Simulation summary

r²SCAN predicts that ZnAu3Ag4 (No. 71) has an ε_1 at 633 nm of -17 and an imaginary part of the dielectric constant at a wavelength of 633 nm of 2.8. r²SCAN gives a Sc6PAs5(010) slab (No. 12) (5.7-Å-thick slab) a density of states N(E) averaged over approximately E_F ± 0.2 eV of 0.370 states/eV per atom. r²SCAN gives Rh3Mg2Sb (No. 65) an interband ε_2 averaged over 800–2500 nm of 27. vdW-DF-cx predicts that Sc3Ir2Ni (Cmmm) has a density of states N(E) averaged over approximately E_F ± 0.2 eV of 0.480 states/eV per atom.